{"formula": "Ca2ZnP2", "sg": "Cmc21, #36", "xc": "r2SCAN+rVV10", "total spin moment [μB/formula unit]": 0.00}
{"formula": "Ge3AsP2", "sg": "C2/m, #12", "xc": "r2SCAN+rVV10", "total spin moment [μB/formula unit]": 0.00}
{"formula": "Ni2Ge2Se3S", "sg": "Fmm2, #42", "xc": "DFT (r2SCAN)", "total spin moment [μB/formula unit]": 0.00}
{"formula": "SrMoF6", "sg": "C2/m, #12", "xc": "v2-sregTM", "remark": "other calculations of this phase find no net moment", "total spin moment [μB/formula unit]": 2.00}
{"formula": "A-site-ordered BaYMn2O6", "sg": "C2/m, #12", "xc": "DFT (r2SCAN)", "total spin moment [μB/formula unit]": 7.0}
{"formula": "Mn5FeAl2", "sg": "Amm2, #38", "xc": "r2SCAN+rVV10", "total spin moment [μB/formula unit]": 4.44}
{"formula": "WP2 (tungsten diphosphide)", "sg": "Cmc21, #36", "xc": "DFT (PBE)", "total spin moment [μB/formula unit]": 0.00}
{"formula": "CoPt3Ni2", "sg": "P4/mmm", "xc": "DFT (LDA)", "remark": "another spin order may be lower", "total spin moment [μB/formula unit]": 4.04}